Formula & Symmetry & Method & Cell volume V (Z = 1) [Å³] \\
\hline
WC-type MoN & P-6m2 & GGA-PBE & 20.30 \\